r²SCAN+rVV10 run on orthorhombic Cs3InI4 in #65 finished: c-axis hole effective mass = 3.2 m_e, hole effective mass along [010] = 3.5 m_e, hole mass along the a-axis = 4.3 m_e
r²SCAN run on CuPt-ordered InGaP2 in R3m finished: hole eff. mass (ab plane) = 0.30 m_e, c-axis hole effective mass = 1.2 m_e
r²SCAN+rVV10 run on rhombohedral RbTaCl6 in #166 finished: hole eff. mass (ab plane) = 1.2 m_e, c-axis hole effective mass = 4.1 m_e
r²SCAN run on CaGeO2(OH)2 in Cc finished: c-axis hole effective mass = 1.2 m_e, effective mass of holes normal to the (100) plane = 16 m_e
r²SCAN+rVV10 run on orthorhombic SrGdCuTe2S in #63 finished: hole mass along the a-axis = 0.21 m_e, hole effective mass along [010] = 0.54 m_e, c-axis hole effective mass = 18 m_e
r²SCAN+rVV10 run on trigonal RbLiSbCl6 in #149 finished: hole eff. mass (ab plane) = 21 m_e
r²SCAN+rVV10 run on triclinic C9H11N3O2S in #2 finished: hole effective mass along a direction 12° from [10−1] = 2.7 m_e, hole effective mass mh* at 4° from [010] = 14 m_e, hole effective mass along a direction 26° from [101] = 20 m_e
r²SCAN run on triclinic PdAuF5 in #2 finished: valence-band hole effective mass at an angle of 3° to a = 0.34 m_e, hole effective mass along a direction 13° from [01−1] = 2.3 m_e, hole effective mass along a direction 9° from [111] = 10 m_e